With SCAN, we obtain for a thallium atom occupying a tin lattice site (Tl(Sn)) (next to 1 Ge, 1 Si and 2 Sn) in Ge2 Si4 Sn1 (space group P1) (1 out of 4) (remark: doubtful: it includes the strain energy of another functional's geometry) a substitution energy E_sub of 0.18 eV.
Calculations on the (100) surface of CaSi2B2O8 (space group Pnma) (ending in O over 2 B, 2 O and 2 O, from the bulk band edges) with r²SCAN yield a surface electron affinity χ of 0.80 eV.